| compound | symmetry | functional | computed minimum direct band gap [eV] |
|---|---|---|---|
| ilmenite NiO₃Ti | R3̄, no. 148 | HSE | 4.41 |